DFT results

compound & space group & case & functional & remark & result \\
\hline
Au3SbS3 & R3c & P on S's site & r2SCAN with HSE06 band edges & - & number of unpaired electrons (q = +1) 0.00; number of unpaired electrons (q = 0) 1; number of unpaired electrons (q = -1) 0.00 \\
olivine-type Mg2SnS4 & - & native S interstitial & r2SCAN with HSE06 band edges & further charges may be stable & number of unpaired electrons (q = +2) 0.00; number of unpaired electrons (q = 0) 0.00; number of unpaired electrons (q = -1) 1; number of unpaired electrons (q = -2) 0.00 \\
MgCd4Se5 & No. 82 & native Se interstitial & r2SCAN+rVV10 with HSE06 band edges & - & number of unpaired electrons (q = +2) 0.00; number of unpaired electrons (q = +1) 1; number of unpaired electrons (q = 0) 0.00 \\
Ca11Al14O32 & No. 5 & Al antisite on the Ca site, Wyck. 4c, x/a = 0.13, y/b = 0.36, z/c = 0.39 & r2SCAN with HSE06 band edges & further charges may be stable & number of unpaired electrons (q = +1) 0.00; number of unpaired electrons (q = 0) 1 \\
FeSi2 & Cmce & Al on Si's site, site 16g at 0.13 0.04 0.73 & r2SCAN with HSE06 band edges & - & number of unpaired electrons (q = 0) 1; number of unpaired electrons (q = -1) 0.00 \\
Ca4Nb2O9 & No. 14 & La substitutional on Ca, Wyckoff position 4e at (0.29, 0.5, 0.77) & r2SCAN with HSE06 band edges & further charges may be stable & number of unpaired electrons (q = +1) 0.00; number of unpaired electrons (q = 0) 1 \\
calcium selenogallate (CaGa2Se4) & No. 70 & Ga antisite on the Se site, site multiplicity 32, Wyckoff letter h, frac. coords 0.0 0.09 0.25 & r2SCAN with HSE06 band edges & further charges may be stable & number of unpaired electrons (q = +3) 0.00; number of unpaired electrons (q = +2) 1; number of unpaired electrons (q = +1) 0.00; number of unpaired electrons (q = -1) 0.00; number of unpaired electrons (q = -2) 1; number of unpaired electrons (q = -3) 0.00 \\
Mg5ZnO6 & No. 12 & native O interstitial & r2SCAN with HSE06 band edges & further charges may be stable & number of unpaired electrons (q = +1) 1; number of unpaired electrons (q = 0) 0.00; number of unpaired electrons (q = -2) 0.00 \\
cadmium(II) telluride (CdTe) & - & Ru substitutional on Cd & r2SCAN+rVV10 with HSE06 band edges & - & number of unpaired electrons (q = +2) 0.00; number of unpaired electrons (q = +1) 1; number of unpaired electrons (q = 0) 2; number of unpaired electrons (q = -1) 3 \\
Ag2CdSnS4 & No. 121 & Sb substitutional on Sn & r2SCAN+rVV10 with HSE06 band edges & - & number of unpaired electrons (q = +1) 0.00; number of unpaired electrons (q = 0) 1 \\
Ca5Ga6O14 & No. 36 & Si substitutional on Ga, 8b site (0.14, 0.15, 0.74) & r2SCAN with HSE06 band edges & further charges may be stable & number of unpaired electrons (q = +1) 0.00; number of unpaired electrons (q = 0) 1 \\
Sr2Bi2O5 & P21/m & interstitial H & r2SCAN with HSE06 band edges & - & number of unpaired electrons (q = +1) 0.00; number of unpaired electrons (q = 0) 1; number of unpaired electrons (q = -1) 0.00 \\
Ba4Bi2O & No. 107 & Bi antisite on the O site & r2SCAN+rVV10 with HSE06 band edges & further charges may be stable & number of unpaired electrons (q = +3) 0.00; number of unpaired electrons (q = +1) 0.00; number of unpaired electrons (q = 0) 1 \\
Sr2Si2Se5 & No. 14 & P substitutional on Se, Wyckoff position 4e at (0.09, 0.08, 0.94) & r2SCAN+rVV10 with HSE06 band edges & - & number of unpaired electrons (q = +1) 0.00; number of unpaired electrons (q = 0) 1; number of unpaired electrons (q = -1) 0.00 \\
K4BeP2 & No. 166 & O substitutional on P & r2SCAN+rVV10 with HSE06 band edges & - & number of unpaired electrons (q = +1) 0.00; number of unpaired electrons (q = 0) 1 \\
double perovskite lanthanum zinc titanate & - & Al substitutional on Ti & r2SCAN with HSE06 band edges & - & number of unpaired electrons (q = +1) 0.00; number of unpaired electrons (q = 0) 1; number of unpaired electrons (q = -1) 0.00 \\
Rb2Li2SiO4 & No. 2 & Al substitutional on Si & r2SCAN with HSE06 band edges & - & number of unpaired electrons (q = +1) 0.00; number of unpaired electrons (q = 0) 1; number of unpaired electrons (q = -1) 0.00 \\
spinel zinc indate & No. 227 & Zn vacancy defect & r2SCAN with HSE06 band edges & - & number of unpaired electrons (q = -1) 1; number of unpaired electrons (q = -2) 0.00 \\